Crystal  Space group  Theory  Unit cell volume [Å³]  Number of atoms in the cell  Volume per atom [Å³]
ThSnSe3  P21/m  SCAN  284.0  10  28.40